{"compound": "CaZnGe2O6", "space_group": "C2/c", "method": "r2SCAN shifted to the HSE06 gap", "refractive index at long wavelengths": 1.73, "electronic permittivity": 3.00, "refractive index at 589 nm": 1.76, "birefringence at long wavelengths": 0.040, "birefringence at 589 nm": 0.041, "Abbe number": 46}
{"compound": "Ag6RuCl12", "space_group": "R-3", "method": "r2SCAN+rVV10", "field gradient Vzz (Ag) [×10²¹ V/m²]": -3.93, "field gradient's asymmetry (Ag)": 0.61, "field gradient Vzz (Ru) [×10²¹ V/m²]": 2.93, "field gradient's asymmetry (Ru)": 0.00, "quadrupole coupling size (Ru) [MHz]": 32.6, "highest NQR line (Ru) [MHz]": 9.79}
{"compound": "CsPd4Zn2As2", "space_group": "P4/mmm", "method": "r2SCAN+rVV10", "shear modulus [GPa]": 30, "Young's modulus [GPa]": 78}
{"compound": "BaAl2SnS6", "space_group": "C2/c", "method": "r2SCAN+rVV10", "shear modulus [GPa]": 23.2, "Young's modulus [GPa]": 61.1, "Poisson ratio": 0.32, "density [g/cm³]": 3.53, "hydrostatic bulk modulus [GPa]": 55.2, "universal anisotropy index": 0.89}
{"compound": "TaNb2Mo3", "space_group": "P4/mmm", "method": "hybrid DFT (HSE06)", "volume [Å³ per atom]": 16}
{"compound": "Tl3Mn2SnCl9", "space_group": "P-3m1", "method": "r2SCAN+U+rVV10", "energy above hull [meV/atom]": 52, "density [g/cm³]": 4.67, "formation energy with spin-orbit coupling [eV/atom]": -1.282}
{"compound": "Y2AuAg", "space_group": "Amm2", "method": "DFT-LDA", "density of states within about 0.2 eV of the Fermi level [states/eV per atom]": 0.798, "mean Fermi velocity [10⁵ m/s]": 3.461}
{"compound": "ZnMn4F10", "space_group": "R-3m", "method": "hybrid DFT (HSE06)", "sizes of the largest moments within atomic spheres (Mn) [μB]": 4.40}
{"compound": "Sr2Pt8SbP11", "space_group": "P1", "method": "PET-OMat-S (machine-learned potential)", "volume [Å³ per atom]": 18}
{"compound": "barium metaniobate (BaNb2O6)", "space_group": "Pbam", "system": "nitrogen at the oxygen position, site 4h at 0.11 0.8 0.5, in the growth that favours it most", "method": "r2SCAN with HSE06 band edges", "formation energy with Fermi level at valence band top (charge 0) [eV]": 2.59, "formation energy with Fermi level at valence band top (charge -1) [eV]": 4.23}
{"compound": "Pb3O5", "space_group": "Cmce", "method": "DFT (r2SCAN)", "electron mass (along c) [m_e]": 1.0, "electron mass (along a) [m_e]": 1.4}
{"compound": "Na2PbNp3S8", "space_group": "R3m", "method": "r2SCAN+rVV10", "sizes of spin moments (with spin-orbit coupling, Np) [μB]": 2.76}
{"compound": "TmOI", "space_group": "P4/nmm", "system": "O vacancy", "method": "r2SCAN+rVV10 with HSE06 band edges", "remark": "further charges may be stable", "unpaired electrons (charge +2)": 0.00, "unpaired electrons (charge +1)": 1, "unpaired electrons (charge 0)": 0.00}
{"compound": "AgBSe2", "space_group": "P-1", "system": "electrons", "method": "HSE06 with spin–orbit coupling", "Seebeck coefficient at 300 K (doping 1e+18 per cm³) [μV/K]": -413, "Seebeck coefficient at 300 K (doping 1e+19 per cm³) [μV/K]": -223, "Seebeck coefficient at 300 K (doping 1e+20 per cm³) [μV/K]": -82, "Seebeck coefficient at 300 K (doping 1e+21 per cm³) [μV/K]": -21}
{"compound": "CoMoTeO6", "space_group": "P21212", "method": "r2SCAN+U+rVV10", "exfoliation energy [meV/Å²]": 34.0, "exfoliation energy [meV/atom]": 50, "layer ionisation energy [eV]": 7.55}
{"compound": "monolayer MoSSe (S side down) on AuAl2(111)", "method": "r2SCAN+rVV10 with HSE06 band edges", "remark": "this method failed a lab check: a barrier's change between two contacts, against spectra", "electron barrier [eV]": 0.385, "hole barrier [eV]": 1.562}
{"compound": "BaMg2GaSi", "space_group": "I4mm", "method": "DFT (r2SCAN)", "field gradient Vzz (Ba) [×10²¹ V/m²]": 7.14, "field gradient's asymmetry (Ba)": 0.00, "quadrupole coupling size (Ba) [MHz]": 40.7, "highest NQR line (Ba) [MHz]": 20.4, "field gradient Vzz (Mg) [×10²¹ V/m²]": -0.69, "field gradient's asymmetry (Mg)": 0.55}
{"compound": "Cs2Cd2SeS2", "space_group": "C2/m", "method": "r2SCAN+rVV10", "nearest neighbours (Cd–S) [Å]": 2.58, "nearest neighbours (Cd–Se) [Å]": 2.58, "nearest neighbours (Cs–Se) [Å]": 3.48}
{"compound": "(110) PdAuSn surface", "space_group": "I4mm", "system": "15.0 Å film", "method": "DFT (r2SCAN)", "mean distance to the nearest neighbour [Å]": 2.768, "distance between the film's outermost nuclei [Å]": 13.12, "shortest distance between two atoms [Å]": 2.701}
{"compound": "Ti4Al2CO", "space_group": "P-3m1", "method": "DFT (r2SCAN)", "shear modulus [GPa]": 111, "Young's modulus [GPa]": 269, "Poisson ratio": 0.21, "density [g/cm³]": 4.25, "hydrostatic bulk modulus [GPa]": 155, "universal anisotropy index": 0.09}
{"compound": "calcium oxalate (CaC2O4)", "space_group": "Pmna", "system": "(301) face, CaCO2-terminated, with CO2 beneath, from the bulk band edges", "method": "hybrid DFT (HSE06)", "surface ionization energy [eV]": 7.8}
{"compound": "magnesium bromide chloride (MgBrCl)", "space_group": "C2/m", "method": "r2SCAN+rVV10 shifted to the HSE06 gap", "onset of direct absorption at 1 per μm [eV]": 6.10, "calculated onset above band gap [eV]": 0.06, "onset of direct absorption at 10 per μm [eV]": 7.08, "direct absorption at 589 nm [per μm]": 0.00, "efficiency of an ideal solar cell 0.5 μm thick by direct absorption [%]": 0.0}
{"compound": "RhPt3Sn", "space_group": "Cmcm", "method": "DFT (r2SCAN)", "field gradient Vzz (Rh) [×10²¹ V/m²]": -4.36, "field gradient's asymmetry (Rh)": 0.44, "field gradient Vzz (Sn) [×10²¹ V/m²]": -1.26, "field gradient's asymmetry (Sn)": 0.67}
{"compound": "SiP", "space_group": "R-3m", "method": "r2SCAN+rVV10 and r2SCAN", "strongest infrared line [cm-1]": 485, "strongest infrared line's intensity [km/mol]": 365, "total infrared intensity [km/mol]": 379, "highest polar longitudinal frequency [cm-1]": 508}